First-principles data

According to the study of a defect in HSE06 (with r²SCAN+rVV10's lattice and size correction), V_Cl in Cl6 Mg3 S4 Se4 W4 in P3 has a HSE06 donor ionization energy of 0.45 eV, a HSE06 defect acceptor level above the VBM of 2.06 eV and a ΔE between deepest V_anion level and nearest band edge (HSE06) of 0.45 eV.